We ran r²SCAN on PtV₄ (R3̄m, No. 166) (remark: doubtful) and found that its Drude plasma energy (along c) is 4.579 eV.